Simulation summary

PBEsol run on (11-20)-oriented Np2NSb surface [R-3m, no. 166], 6.7 Å slab finished: mean nearest-neighbour distance = 2.469 angstrom, film thickness measured between the outermost atomic centers = 5.178 angstrom, minimum nearest-neighbour distance = 2.208 angstrom
r²SCAN run on RhPdAl2 [P4/mmm, no. 123] finished: Fermi-level DOS projected onto Rh 4d orbitals (per eV per Rh atom) = 0.65, Fermi-level DOS projected onto Pd 4d orbitals (per eV per Pd atom) = 0.24, Fermi-level DOS projected onto Al 3p orbitals (per eV per Al atom) = 0.28
r2SCAN+rVV10 run on C15H10ClNOS2 [P-1, no. 2] finished: me* = 11.00 m_0
r²SCAN run on TmH3 [P-3c1] finished: Fermi-level DOS projected onto Tm 5d orbitals (per eV per Tm atom) = 0.016, Fermi-level DOS projected onto H 1s orbitals (per eV per H atom) = 0.004